[r2SCAN shifted to the HSE06 gap] cubic Rb4YNp3O12 [Im-3m, No. 229]: onset of direct absorption at 10 per μm = 3.17 eV, direct absorption at 589 nm = 0.00 per μm, efficiency of an ideal solar cell 0.5 μm thick by direct absorption = 4.9 %
[r2SCAN+rVV10 shifted to the HSE06 gap] LiI [Fm-3m]: onset of direct absorption at 10 per μm = 5.77 eV, direct absorption at 589 nm = 0.00 per μm, efficiency of an ideal solar cell 0.5 μm thick by direct absorption = 0.0 %
[r2SCAN+U shifted to the HSE06 gap] cubic ErVF6 [Fm-3m, No. 225]: onset of direct absorption at 10 per μm = 7.57 eV, direct absorption at 589 nm = 0.00 per μm, efficiency of an ideal solar cell 0.5 μm thick by direct absorption = 0.3 %
[r2SCAN shifted to the HSE06 gap] pyrochlore Lu2Ti2O7: onset of direct absorption at 10 per μm = 4.69 eV, direct absorption at 589 nm = 0.00 per μm, efficiency of an ideal solar cell 0.5 μm thick by direct absorption = 0.0 %
[r2SCAN+rVV10 shifted to the HSE06 gap] cubic Rb2LiLuBr6 [Fm-3m, No. 225]: onset of direct absorption at 10 per μm = 5.92 eV, direct absorption at 589 nm = 0.00 per μm, efficiency of an ideal solar cell 0.5 μm thick by direct absorption = 0.0 %
[r2SCAN shifted to the HSE06 gap] cubic Ra2YNbO6 [Fm-3m, No. 225]: onset of direct absorption at 10 per μm = 4.89 eV, direct absorption at 589 nm = 0.00 per μm, efficiency of an ideal solar cell 0.5 μm thick by direct absorption = 0.0 %
[r2SCAN+U shifted to the HSE06 gap] AcMn3Cr4O12 [Im-3]: onset of direct absorption at 10 per μm = 3.63 eV, direct absorption at 589 nm = 0.00 per μm, efficiency of an ideal solar cell 0.5 μm thick by direct absorption = 1.9 %
[r2SCAN shifted to the HSE06 gap] elpasolite Rb2NaGaF6: onset of direct absorption at 10 per μm = 9.38 eV, direct absorption at 589 nm = 0.00 per μm, efficiency of an ideal solar cell 0.5 μm thick by direct absorption = 0.0 %
[r2SCAN+U shifted to the HSE06 gap] cubic Sr2FePaO6 [Fm-3m, No. 225]: onset of direct absorption at 10 per μm = 4.68 eV, direct absorption at 589 nm = 0.00 per μm, efficiency of an ideal solar cell 0.5 μm thick by direct absorption = 0.3 %
[r2SCAN shifted to the HSE06 gap] monoclinic Ba2BiO4 [C2, No. 5]: onset of direct absorption at 10 per μm = 1.43 eV, efficiency of an ideal solar cell 0.5 μm thick by direct absorption = 11.5 %
[r2SCAN+rVV10 shifted to the HSE06 gap] cubic TcC3O3Cl [I-43m, No. 217]: onset of direct absorption at 10 per μm = 4.36 eV, direct absorption at 589 nm = 0.00 per μm, efficiency of an ideal solar cell 0.5 μm thick by direct absorption = 0.0 %
[r2SCAN shifted to the HSE06 gap] cubic Tl4LaNp3O12 [Im-3m, No. 229]: onset of direct absorption at 10 per μm = 3.10 eV, direct absorption at 589 nm = 0.00 per μm, efficiency of an ideal solar cell 0.5 μm thick by direct absorption = 4.4 %
[r2SCAN shifted to the HSE06 gap] cubic Li5InCl8 [F-43m, No. 216]: onset of direct absorption at 10 per μm = 5.93 eV, direct absorption at 589 nm = 0.00 per μm, efficiency of an ideal solar cell 0.5 μm thick by direct absorption = 0.0 %
[r2SCAN+U+rVV10 shifted to the HSE06 gap] cubic Rb6VCl8 [Fm-3m, No. 225]: onset of direct absorption at 10 per μm = 6.48 eV, direct absorption at 589 nm = 0.00 per μm, efficiency of an ideal solar cell 0.5 μm thick by direct absorption = 0.0 %
[r2SCAN+rVV10 shifted to the HSE06 gap] tetragonal Cs2AuICl6 [I4/mmm, No. 139]: onset of direct absorption at 10 per μm = 1.03 eV, efficiency of an ideal solar cell 0.5 μm thick by direct absorption = 22.1 %
[r2SCAN shifted to the HSE06 gap] cubic Na6(SO4)2ClF [Fm-3m, No. 225]: onset of direct absorption at 10 per μm = 8.65 eV, direct absorption at 589 nm = 0.00 per μm, efficiency of an ideal solar cell 0.5 μm thick by direct absorption = 0.0 %
[r2SCAN shifted to the HSE06 gap] cubic K2HgZnF6 [Fm-3m, No. 225]: onset of direct absorption at 10 per μm = 6.11 eV, direct absorption at 589 nm = 0.00 per μm, efficiency of an ideal solar cell 0.5 μm thick by direct absorption = 0.0 %
[r2SCAN shifted to the HSE06 gap] cubic Fr2KAgF6 [Fm-3m, No. 225]: onset of direct absorption at 10 per μm = 3.10 eV, direct absorption at 589 nm = 0.00 per μm, efficiency of an ideal solar cell 0.5 μm thick by direct absorption = 1.1 %
[r2SCAN+rVV10 shifted to the HSE06 gap] cubic Na6CdBr2Cl6 [Fm-3m, No. 225]: onset of direct absorption at 10 per μm = 6.52 eV, direct absorption at 589 nm = 0.00 per μm, efficiency of an ideal solar cell 0.5 μm thick by direct absorption = 0.0 %